YPbSbI2 (P3m1)
functional: r2SCAN+rVV10
formation energy: -1.0 eV per atom

Pt-In compound Pt2In (P63/mmc)
functional: GGA-PBEsol
formation energy: -0.3 eV per atom

Zr4ON (I41md)
functional: r²SCAN
formation energy: -1.7 eV per atom

HgCd3Zn2S4Se2 (P1)
functional: GGA-PBEsol
formation energy: -0.6 eV per atom